hybrid DFT (HSE06) run on C5H4O2N2 (space group P2_1, No. 4) finished: theoretical bandgap = 4.32 eV